First-principles data

Compound	Symmetry	Functional	Remark	Total magnetic moment per formula unit [μB]
Br₂Cl₄K₂Mn	I4/mmm	DFT-r2SCAN	another spin order may be lower	3.00